Simulation summary

Calculations on the uranium osmium germanide U4Os7Ge6 in No. 229 with r²SCAN yield a field gradient's asymmetry (Ge) of 0.00.
Calculations on a neutral O vacancy in W3O8 in Pbam (site 4g at 0.11 0.99 0, O-rich) with r2SCAN+U yield a unrelaxed formation energy of 5.52 eV and a change of net moment of 0.1 μB.
Calculations on the nickel palladium germanide Ni3PdGe4 in No. 6 with r²SCAN yield a permittivity at 633 nm (ε1) of 1.5 and a permittivity at 633 nm (ε2) of 24.
Calculations on the rubidium lanthanum bromide RbLa2Br7 in No. 65 with r2SCAN+rVV10 shifted to the HSE06 gap yield a refractive index at 589 nm (along a) of 1.84, a refractive index at 589 nm (along b) of 1.85 and a refractive index at 589 nm (along c) of 1.80.
Calculations on the hafnium copper silicide HfCuSi2 in No. 129 (-2.4% biaxial strain in the (001) plane) with HSE (remark: without LO-TO splitting) yield a top optical phonon of 370 cm⁻¹.
Calculations on Tl3V2Cl9 in Cm with r2SCAN+U+rVV10 yield an electrons per atom (filled shells, Tl 6s) of 2.0, a band centre from the valence band top (filled shells, Tl 6s) of -3.51 eV, an electrons per atom (filled shells, Tl 6p) of 0.7, an electrons per atom (filled shells, V 3d) of 3.4, a band centre from the valence band top (filled shells, V 3d) of -2.06 eV and an electrons per atom (filled shells, Cl 3p) of 5.4.
Calculations on electrons in RbSb2(PO4)(SO4)2 in No. 2 with HSE06 with spin–orbit coupling yield a highest power factor over relaxation time (300 K) of 6.9 ×10¹⁰ W/(m K² s), a highest power factor over relaxation time (600 K) of 13 ×10¹⁰ W/(m K² s) and a highest power factor over relaxation time (900 K) of 17 ×10¹⁰ W/(m K² s).
With r2SCAN+rVV10 with HSE06 band edges, we obtain for Li on Cd's site in HgCd2Se2S in Cmc21 a transition level above valence band (0/-1) of 0.04 eV and a transition level below conduction band (0/-1) of 1.16 eV.
With HSE, we obtain for the (1 1 -1) surface of Cd2Zn2Te3Se in No. 5 (Se termination above CdZn, from the bulk band edges) a surface electron affinity of 4.0 eV.
With r2SCAN+rVV10 shifted to the HSE06 gap, we obtain for C8H6N2S6 in No. 14 a calculated onset above band gap of 0.27 eV, an onset of direct absorption at 10 per μm of 1.70 eV and an efficiency of an ideal solar cell 0.5 μm thick by direct absorption of 24.4 %.
With GGA-PBEsol, we obtain for the hafnium titanium oxide HfTiO4 in No. 113 a mean electronic relative permittivity of 6.154, a long-wavelength refractive index (mean over directions) of 2.481 and a birefringence (extraordinary less ordinary index) of 0.141. In the lab, HfTiO4 (orthorhombic, Pbcn) shows a refractive index of 2.08 (film, at 550 nm, as deposited, XPS Hf:Ti 0.48:0.52).
Calculations on the nickel platinum fluoride Ni2PtF8 in No. 12 with GGA-PBEsol (remark: not the ground state; doubtful) yield a hole mass (harmonic mean over directions) of 6.719 m_e.
With GGA-PBEsol, we obtain for the calcium lead molybdenum oxide CaPb2MoO6 in No. 12 a calculated band gap of 1.2 eV.
With r²SCAN, we obtain for the barium cadmium rhenium oxide Ba3CdRe2O9 in No. 164 a volume of 14 Å³ per atom.
Calculations on the iridium niobium telluride IrNb3Te6 in No. 182 with r²SCAN yield a states at the Fermi level of 0.50 per eV per atom.
With GGA-PBEsol, we obtain for Cr5Ge3C in No. 193 (-3.6% uniaxial strain along [0001]) a lattice constant a of 7.065 Å, a lattice constant c of 4.731 Å, a density of 7.956 g/cm³, a mean distance to the nearest neighbour of 2.223 Å, a shortest distance from C to its first shell of neighbours of 1.976 Å and a longest distance from C to its first shell of neighbours of 1.976 Å.
With r²SCAN, we obtain for the thallium silver molybdenum oxide TlAgMoO5 in No. 15 a mean Bader charge (Tl) of 1.67 e, a mean Bader charge (Ag) of 0.76 e, a mean Bader charge (Mo) of 2.71 e and a mean Bader charge (O) of -1.03 e.
With r2SCAN+U, we obtain for the (10-14) surface of ilmenite-type NiMnO3 in R-3 (ending in O over 2 O) an outer atoms move out from slab middle (O) of -0.07 Å.
With r²SCAN, we obtain for the zirconium platinum gallium antimonide Zr2Pt2GaSb in No. 122 (at 600 K) a lattice thermal conductivity within one 100 nm grain (a) of 4.0 W/(m K), a lattice thermal conductivity within one 100 nm grain (b) of 4.0 W/(m K) and a lattice thermal conductivity within one 100 nm grain (c) of 3.9 W/(m K).
With r2SCAN+U, we obtain for the calcium indium molybdenum oxide Ca2InMoO6 in No. 12 a mean Bader charge (Ca) of 1.61 e, a mean Bader charge (In) of 1.99 e, a mean Bader charge (Mo) of 2.67 e and a mean Bader charge (O) of -1.31 e.
With r²SCAN, we obtain for the iron palladium selenide FePd5Se in No. 123 a plasma frequency of 2.54 eV, a rms Fermi velocity of 2.56 ×10⁵ m/s, a resistivity times mean free path of 22.2 ×10⁻¹⁶ Ω m², a lowest plasma frequency of 2.23 eV, a highest plasma frequency of 2.68 eV and a resistivity times mean free path along best axis of 19.2 ×10⁻¹⁶ Ω m².
With r2SCAN+rVV10, we obtain for Sn4SbTe2S in No. 10 a permittivity at 633 nm (ε1) of -12 and a permittivity at 633 nm (ε2) of 44.
With GGA-PBEsol, we obtain for Rb4I3BrF4 in Amm2 (+1.5% uniaxial strain along [001]) an energy relative to the unstrained cell of 0.958 meV/atom and a uniaxial stress, positive in tension of 0.689 GPa.
Calculations on Cu3B7O13I in No. 219 with HSE yield a sizes of the largest moments within atomic spheres (Cu) of 0.80 μB.